{"compound": "Mg3Rh3Ge", "space_group": "R-3m", "system": "Zn substituting for Mg, 1 in 12", "method": "PET-MAD-S 1.6 (machine-learned potential)", "substitutional energy [eV]": 0.07}
{"compound": "LiBaP", "space_group": "No. 187", "system": "substitutional Sc on the Ba site (Sc(Ba)), substituted fraction x = 1/8", "method": "optB88-vdW", "remark": "doubtful: it includes the strain energy of another functional's geometry", "substitutional energy [eV]": 1.68}
{"compound": "α-MoB2", "space_group": "P6/mmm", "system": "Zn substituting for Mo, 1 in 8", "method": "HSE", "substitutional energy [eV]": 1.40}
{"compound": "Sc₄Ru₃Pd", "space_group": "No. 123", "system": "substitutional Ag on the Pd site (Ag(Pd)), substituted fraction x = 1/4", "method": "r2SCAN+SOC", "remark": "doubtful: it includes the strain energy of another functional's geometry", "substitutional energy [eV]": 1.23}
{"compound": "vacancy-ordered double perovskite Cs₂TeBr₆", "system": "substitutional Cl on the Br site (Cl(Br)), substituted fraction x = 1/24", "method": "GGA-PBEsol", "substitutional energy [eV]": -0.20}
{"compound": "Ca₃Mg₂Ga", "space_group": "No. 12", "system": "substitutional Li on the Ga site (Li(Ga)), substituted fraction x = 1/6", "method": "r²SCAN", "substitutional energy [eV]": 0.93}
{"compound": "LaCo4B", "space_group": "P6/mmm", "system": "Sr substituting for La (20-fold site), 1 in 6", "method": "GGA-PBEsol", "substitutional energy [eV]": 1.43}
{"compound": "ScAuZnIn", "space_group": "No. 216", "system": "substitutional Hg on the Zn site (Hg(Zn)), substituted fraction x = 1/8", "method": "PET-MAD-S 1.6 (machine-learned potential)", "substitutional energy [eV]": 0.17}
{"compound": "La₄AsTe₃", "space_group": "No. 65", "system": "substitutional Cl on the Te site (Cl(Te)) (site 2 of 2), substituted fraction x = 1/12", "method": "LDA", "remark": "doubtful: it includes the strain energy of another functional's geometry", "substitutional energy [eV]": -0.29}
{"compound": "Pd₁₂In₃Sn", "space_group": "No. 123", "system": "substitutional Hg on the In site (Hg(In)) (site 1 of 2), substituted fraction x = 1/6", "method": "r2SCAN+SOC", "remark": "doubtful: it includes the strain energy of another functional's geometry", "substitutional energy [eV]": 1.24}
{"compound": "Ti₂C", "space_group": "No. 141", "system": "substitutional Au on the Ti site (Au(Ti)), substituted fraction x = 1/16", "method": "GGA-PBEsol", "substitutional energy [eV]": 2.60}
{"compound": "rock-salt ZnO", "space_group": "Fm-3m", "system": "Rh substituting for Zn, 1 in 16", "method": "HSE", "remark": "doubtful: it includes the strain energy of another functional's geometry", "substitutional energy [eV]": 3.31}
{"compound": "Zr6CN", "space_group": "P-31c", "system": "P substituting for N, 1 in 4", "method": "PET-MAD-S 1.6 (machine-learned potential)", "substitutional energy [eV]": 1.62}
{"compound": "SnGe₂", "space_group": "No. 119", "system": "substitutional Al on the Ge site (Al(Ge)) (next to 4 Sn), substituted fraction x = 1/20", "method": "PET-MAD-S 1.6 (machine-learned potential)", "substitutional energy [eV]": 0.35}
{"compound": "K2Te3", "space_group": "Pnma", "system": "Se substituting for Te (6-fold site), 1 in 24", "method": "PET-OMat-S (machine-learned potential)", "substitutional energy [eV]": 0.05}
{"compound": "AuAg₂SiSe₄", "space_group": "No. 121", "system": "substitutional Al on the Si site (Al(Si)), substituted fraction x = 1/4", "method": "r²SCAN", "substitutional energy [eV]": -0.71}
{"compound": "TiMo3Se8", "space_group": "P-6m2", "system": "As substituting for Se (site 2 of 4), 1 in 24", "method": "rVV10", "substitutional energy [eV]": 1.32}
{"compound": "HgZn₂SSe₂", "space_group": "No. 156", "system": "substitutional Li on the Hg site (Li(Hg)), substituted fraction x = 1/4", "method": "HSE", "remark": "doubtful: it includes the strain energy of another functional's geometry", "substitutional energy [eV]": -1.09}
{"compound": "HfAuN", "space_group": "R-3m", "system": "Ag substituting for Au, 1 in 8", "method": "HSE", "substitutional energy [eV]": 0.55}
{"compound": "Pd₃Au₄Bi", "space_group": "No. 139", "system": "substitutional Ag on the Pd site (Ag(Pd)) (next to 8 Au and 4 Pd), substituted fraction x = 1/15", "method": "GGA-PBEsol", "substitutional energy [eV]": 0.04}
{"compound": "Nb3Au2", "space_group": "I4/mmm", "system": "Zn substituting for Au, 1 in 10", "method": "r²SCAN", "substitutional energy [eV]": 0.20}
{"compound": "Ba3Ge2Si2", "space_group": "Immm", "system": "Al substituting for Si, 1 in 10", "method": "GGA-PBEsol", "substitutional energy [eV]": 0.03}
{"compound": "Mo₅RuAgAl", "space_group": "No. 25", "system": "substitutional Si on the Al site (Si(Al)), substituted fraction x = 1/4", "method": "GGA-PBEsol", "substitutional energy [eV]": -0.34}
{"compound": "Y₃Zr₃TaN₈", "space_group": "No. 166", "system": "substitutional Nb on the Zr site (Nb(Zr)), substituted fraction x = 1/12", "method": "GGA-PBEsol", "remark": "doubtful", "substitutional energy [eV]": 1.33}
{"compound": "Bi₂Sn₃As₆", "space_group": "No. 8", "system": "substitutional In on the Sn site (In(Sn)) (site 1 of 3), substituted fraction x = 1/9", "method": "LDA", "remark": "doubtful: it includes the strain energy of another functional's geometry", "substitutional energy [eV]": -0.15}
{"compound": "Pt₃Al", "space_group": "No. 127", "system": "substitutional Nb on the Pt site (Nb(Pt)) (site 3 of 3), substituted fraction x = 1/24", "method": "r2SCAN+rVV10", "substitutional energy [eV]": -0.86}
{"compound": "Mg3Cd2Zn3Se8", "space_group": "Pm", "system": "Al substituting for Zn (site 2 of 3), 1 in 6", "method": "GGA-PBEsol", "remark": "doubtful", "substitutional energy [eV]": 0.77}
{"compound": "Ga₄Al₂PAs₅", "space_group": "No. 146", "system": "substitutional Te on the As site (Te(As)) (site 2 of 3), substituted fraction x = 1/20", "method": "r2SCAN+D4", "substitutional energy [eV]": 1.29}
{"compound": "Cd₇Se₃Te₄", "space_group": "No. 160", "system": "substitutional As on the Te site (As(Te)) (site 1 of 4), substituted fraction x = 1/12", "method": "LDA", "remark": "doubtful: it includes the strain energy of another functional's geometry", "substitutional energy [eV]": 1.11}
{"compound": "NbPt₁₂Zn₃", "space_group": "No. 123", "system": "substitutional Au on the Pt site (Au(Pt)) (site 1 of 5), substituted fraction x = 1/24", "method": "r²SCAN", "substitutional energy [eV]": 1.04}
{"compound": "Mg₃HgS₄", "space_group": "No. 65", "system": "substitutional As on the S site (As(S)) (next to 2 Hg and 4 Mg), substituted fraction x = 1/16", "method": "LDA", "remark": "doubtful: it includes the strain energy of another functional's geometry", "substitutional energy [eV]": 2.36}
{"compound": "Zn3Ga2Se6", "space_group": "R3", "system": "As substituting for Se (site 1 of 4), 1 in 18", "method": "r²SCAN", "substitutional energy [eV]": 1.92}